Simulation summary

1. rhombohedral MgHfO<sub>3</sub> (11-20) surface (space group R3c), half a plane of O termination above O, half a plane of O and Mg<sub>2</sub>Hf<sub>2</sub>: DFT-r2SCAN occupied surface-state energy relative to the VBM 0.77 eV, energy of the lowest unoccupied surface state below the CBM 0.86 eV, scalar surface stress ½ Tr f (positive if tensile) 3.9 N/m
2. vlodavetsite (Ca<sub>2</sub>Al(SO<sub>4</sub>)<sub>2</sub>ClF<sub>2</sub>·4H<sub>2</sub>O), (100)-oriented surface, 2 H (out of O<sub>2</sub>H<sub>2</sub>) termination above O, 2 O (out of O<sub>2</sub>H<sub>2</sub>) and 2 H: DFT-r2SCAN occupied surface-state energy relative to the VBM 0.31 eV, scalar surface stress ½ Tr f (positive if tensile) 0.6 N/m
3. CaGa2As2O7 (space group R32), (0001) surface, ending in half a plane of Ca over 3 O: DFT-r2SCAN occupied surface-state energy relative to the VBM 0.12 eV, energy of the lowest unoccupied surface state below the CBM 0.32 eV, scalar surface stress ½ Tr f (positive if tensile) -2.4 N/m
4. zircon-type GdVO<sub>4</sub> (101) surface, Gd termination above 2 O: DFT-r2SCAN occupied surface-state energy relative to the VBM 0.24 eV, scalar surface stress ½ Tr f (positive if tensile) 0.1 N/m
5. hexagonal Li<sub>2</sub>B<sub>10</sub>H<sub>10</sub> (10-11) surface (space group P6<sub>4</sub>22), H (out of BH<sub>4</sub>) termination above half a plane of H, B, LiH, BH<sub>3</sub> (out of BH<sub>4</sub>) and B: DFT-r2SCAN occupied surface-state energy relative to the VBM 0.29 eV, scalar surface stress ½ Tr f (positive if tensile) 0.0 N/m
6. alpha-Cr<sub>2</sub>O<sub>3</sub> (10-11) surface, O termination above Cr, O and Cr: r2SCAN+U occupied surface-state energy relative to the VBM 0.81 eV, energy of the lowest unoccupied surface state below the CBM 0.65 eV, scalar surface stress ½ Tr f (positive if tensile) 0.3 N/m
7. rutile MnF<sub>2</sub> (101) surface (space group P4<sub>2</sub>/mnm), F termination above Mn: r2SCAN+U occupied surface-state energy relative to the VBM 0.11 eV, scalar surface stress ½ Tr f (positive if tensile) 0.6 N/m
8. monoclinic Bi<sub>3</sub>AuO<sub>6</sub> (110) surface (space group P2/m), O termination above O and O: DFT-r2SCAN occupied surface-state energy relative to the VBM 0.42 eV, scalar surface stress ½ Tr f (positive if tensile) 0.1 N/m
9. hexagonal K<sub>3</sub>Nb<sub>3</sub>O<sub>6</sub>(BO<sub>3</sub>)<sub>2</sub> (10-10) surface (space group P-62m), half a plane of O termination above K: DFT-r2SCAN occupied surface-state energy relative to the VBM 1.39 eV, scalar surface stress ½ Tr f (positive if tensile) 2.4 N/m
10. orthorhombic Cu<sub>2</sub>In<sub>2</sub>O<sub>5</sub> (110) surface (space group Pna2<sub>1</sub>), O termination above Cu, InO (out of In<sub>2</sub>O) and InO<sub>3</sub>: DFT-r2SCAN occupied surface-state energy relative to the VBM 0.33 eV, energy of the lowest unoccupied surface state below the CBM 0.30 eV, scalar surface stress ½ Tr f (positive if tensile) 0.7 N/m
11. triclinic K<sub>2</sub>In<sub>2</sub>B<sub>2</sub>P<sub>4</sub>O<sub>16</sub>(OH)<sub>2</sub> (120) surface (space group P-1), O termination above O and O: DFT-r2SCAN occupied surface-state energy relative to the VBM 1.15 eV, energy of the lowest unoccupied surface state below the CBM 0.27 eV, scalar surface stress ½ Tr f (positive if tensile) 0.8 N/m
12. wadsleyite (Mg2SiO4) (space group Imma), (001) surface, ending in half a plane of Mg4O4 over 2 O: DFT-r2SCAN occupied surface-state energy relative to the VBM 0.40 eV, energy of the lowest unoccupied surface state below the CBM 1.05 eV, scalar surface stress ½ Tr f (positive if tensile) 0.6 N/m